Compound & Space group & System & Theory & Remark & Result \\
\hline
Sr₂Au & Pnnm & +1.2% biaxial strain in the (010) plane & LDA & - & near-Fermi-level density of states (DOS, window half-width ≈ 0.2 eV) 0.583 states/eV per atom \\
anti-CdI2-type dititanium oxide & - & +1% uniaxial strain along [0001], other dimensions held & r2SCAN & - & near-Fermi-level density of states (DOS, window half-width ≈ 0.2 eV) 0.335 states/eV per atom; average Fermi velocity 4.141 10⁵ m/s; strain energy per atom 1.305 meV per atom; uniaxial stress σ (positive in tension) 3.670 GPa \\
L12 TiCo₃ & Pm3̄m & +1.5% biaxial strain in the (001) plane & WC & - & near-Fermi-level density of states (DOS, window half-width ≈ 0.2 eV) 1.131 states/eV per atom; average Fermi velocity 2.358 10⁵ m/s; spin polarisation of the electronic states near the Fermi level -78.84 %; maximum spin magnetic moment on a single atom 1.219 Bohr magnetons \\
IrB & Cmcm & +3% biaxial strain in the (010) plane & r2SCAN & - & near-Fermi-level density of states (DOS, window half-width ≈ 0.2 eV) 0.097 states/eV per atom; strain energy per atom 35.68 meV per atom; mean in-plane stress (negative in compression) 15.98 GPa \\
Au3BiTe4 & C2/m & on the lattice of Ag3BiTe4 & HSE06 & - & near-Fermi-level density of states (DOS, window half-width ≈ 0.2 eV) 0.243 states/eV per atom \\
WTiS₂Se₂ & P6̄m2 & +2.4% biaxial strain in the (0001) plane, other dimensions held & r2SCAN+rVV10 & doubtful: the average over energy may be far from the value at the Fermi level itself, and can even change the other way & near-Fermi-level density of states (DOS, window half-width ≈ 0.2 eV) 0.504 states/eV per atom \\
CaNi2AgZn2 & P-3m1 & - & HSE06 & - & near-Fermi-level density of states (DOS, window half-width ≈ 0.2 eV) 0.364 states/eV per atom; shear modulus (VRH average) 26.72 GPa; E_VRH 70.85 GPa; elastic stiffness constant C11 133.9 GPa; elastic stiffness constant C12 74.43 GPa; elastic stiffness constant C13 46.70 GPa \\
(100) YZnNiGe₂ surface & I4̄m2 & 6.0 Å film & LDA & doubtful & near-Fermi-level density of states (DOS, window half-width ≈ 0.2 eV) 0.576 states/eV per atom \\
Zr₃MoRu₂Si₃ & Amm2 & - & r2SCAN+D3(BJ) & - & near-Fermi-level density of states (DOS, window half-width ≈ 0.2 eV) 0.315 states/eV per atom \\
tetragonal cesium superoxide & I4/mmm & - & rev-vdW-DF2 & - & near-Fermi-level density of states (DOS, window half-width ≈ 0.2 eV) 2.277 states/eV per atom; average Fermi velocity 0.951 10⁵ m/s \\
YAl & - & (001) film, about 11 Å thick, with Si for the outermost Al & PBEsol & - & near-Fermi-level density of states (DOS, window half-width ≈ 0.2 eV) 0.912 states/eV per atom \\
Cd₄ZnGaN₂ & P6̄m2 & on the lattice of Co4ZnGaN2 & PBEsol & - & near-Fermi-level density of states (DOS, window half-width ≈ 0.2 eV) 0.400 states/eV per atom; shear modulus (VRH average) 74.86 GPa; E_VRH 215.7 GPa; elastic stiffness constant C11 605.2 GPa; elastic stiffness constant C12 565.9 GPa; elastic stiffness constant C13 609.1 GPa \\
W₂VSe₄Te₂ & P3m1 & - & LDA & - & near-Fermi-level density of states (DOS, window half-width ≈ 0.2 eV) 0.338 states/eV per atom; spin polarisation of the electronic states near the Fermi level -7.47 %; maximum spin magnetic moment on a single atom 0.625 Bohr magnetons \\
In₂S₂Te & Immm & - & r2SCAN & - & near-Fermi-level density of states (DOS, window half-width ≈ 0.2 eV) 0.212 states/eV per atom \\
NdNiO2 & P4/mmm & - & r2SCAN & - & near-Fermi-level density of states (DOS, window half-width ≈ 0.2 eV) 1.294 states/eV per atom; average Fermi velocity 0.604 10⁵ m/s; spin polarisation of the electronic states near the Fermi level 98.78 %; maximum spin magnetic moment on a single atom 2.895 Bohr magnetons \\
TiAuZn₂ & P4/mmm & - & r2SCAN & - & near-Fermi-level density of states (DOS, window half-width ≈ 0.2 eV) 0.885 states/eV per atom; average Fermi velocity 3.837 10⁵ m/s \\
Ti2NbPd & Fm-3m & - & HSE06 & - & near-Fermi-level density of states (DOS, window half-width ≈ 0.2 eV) 0.895 states/eV per atom; average Fermi velocity 3.305 10⁵ m/s; shear modulus (VRH average) 54.43 GPa; E_VRH 146.8 GPa; elastic stiffness constant C11 287.3 GPa; elastic stiffness constant C12 97.92 GPa \\
W8Hg & I4/mmm & +2.4% uniaxial strain along [001] & PBEsol & - & near-Fermi-level density of states (DOS, window half-width ≈ 0.2 eV) 0.765 states/eV per atom; strain energy per atom 8.602 meV per atom; uniaxial stress σ (positive in tension) 7.144 GPa \\
LaPt₄Al₃ & R3̄m & - & PBEsol & - & near-Fermi-level density of states (DOS, window half-width ≈ 0.2 eV) 0.288 states/eV per atom; shear modulus (VRH average) 60.44 GPa; E_VRH 158.9 GPa; elastic stiffness constant C11 250.1 GPa; elastic stiffness constant C12 126.1 GPa; elastic stiffness constant C13 94.04 GPa \\
CaLa₃ & P6̄m2 & on the lattice of CaY3 & HSE12s & - & near-Fermi-level density of states (DOS, window half-width ≈ 0.2 eV) 1.321 states/eV per atom \\
MoRh3Co2 & P-6m2 & - & LDA & - & near-Fermi-level density of states (DOS, window half-width ≈ 0.2 eV) 1.027 states/eV per atom; spin polarisation of the electronic states near the Fermi level -17.52 %; maximum spin magnetic moment on a single atom 1.708 Bohr magnetons \\
Hf₅Ti₂N₃ & R3̄m & - & N12 & - & near-Fermi-level density of states (DOS, window half-width ≈ 0.2 eV) 0.683 states/eV per atom \\
IrCoRhAl₄ & Amm2 & -1% biaxial strain in the (001) plane & BEEF-vdW & - & near-Fermi-level density of states (DOS, window half-width ≈ 0.2 eV) 0.423 states/eV per atom; strain energy per atom 3.162 meV per atom; mean in-plane stress (negative in compression) -3.483 GPa \\
ScGe₂GaTe₅ & P3m1 & - & rev-vdW-DF2 & - & near-Fermi-level density of states (DOS, window half-width ≈ 0.2 eV) 0.412 states/eV per atom \\